Simulation summary

* AlScN2 (space group #123): PBEsol unit cell volume 39.79 Å³, number of formula units Z 1
* rock-salt KCl (space group Fm-3m): r2SCAN unit-cell volume (Z = 4) 248.7 Å³
* Pd6PrSi4 (space group #187): r2SCAN volume of the conventional unit cell (Z = 1) 171.8 Å³
* Ta4NbW5 (space group P4/mmm): r²SCAN+SOC unit-cell volume (10 atoms) 167.8 Å³
* Cr3Nb2Ti3N8 (space group #6): MACE-MPA-0 (machine-learned potential) volume of the unit cell 151.2 Å³, number of atoms in the cell 16
* double perovskite NbAlSr2O6: PET-OMat-S (machine-learned potential) unit cell volume (40 atoms) 489.6 Å³
* ZrSc2N (space group #71): r2SCAN unit cell volume (8 atoms) 146.8 Å³
* ordered W0.5Mo0.5C (space group #25): PET-OMat-S (machine-learned potential) cell volume 41.97 Å³, number of atoms in the cell 4